Computed values

NaBaSc(BO3)2 in R-3, no. 148 | DFT (r2SCAN) | distance to the convex hull: 0.0 meV per atom | cohesive energy of the solid: 6.34 eV atom⁻¹ | mass density: 3.90 g/cm³
NaCu3F7 in C2/c, no. 15 | DFT (r2SCAN) | distance to the convex hull: 1 meV per atom | cohesive energy of the solid: 3.77 eV atom⁻¹ | mass density: 4.41 g/cm³